{"formula": "Zn2PbO4", "sg": "Cmmm", "xc": "MACE-MPA-0 (machine-learned potential)", "cell volume [Å³]": 183.4, "number of atoms in the cell": 14, "volume per atom [Å³]": 13.10}
{"formula": "rock-salt RbCl", "xc": "PBE+D3", "cell volume [Å³]": 285.9, "number of formula units Z": 4}
{"formula": "TlHBr", "sg": "Immm", "xc": "GAM", "unit-cell volume (Z = 4) [Å³]": 399.7, "volume per atom [Å³]": 33.31}
{"formula": "CuSbPI", "sg": "P3m1", "xc": "PBE+D3(BJ)", "unit cell volume (4 atoms) [Å³]": 92.98, "volume per atom [Å³]": 23.24}
{"formula": "Bi2FeO6", "sg": "P42/mnm", "xc": "r2SCAN", "unit-cell volume (18 atoms) [Å³]": 234.7}
{"formula": "Fe4V2GeSi", "sg": "R-3m", "xc": "r2SCAN", "cell volume V (hexagonal axes, 24 atoms) [Å³]": 276.2}
{"formula": "Ru4TiGe3", "sg": "I4/mmm", "xc": "rev-vdW-DF2", "cell volume V (Z = 2) [Å³]": 226.3}
{"formula": "Cd5Se3Te2", "sg": "Imm2", "xc": "Stillinger-Weber (force field)", "unit cell volume [Å³]": 601.5, "number of formula units Z": 2, "volume per atom [Å³]": 30.08}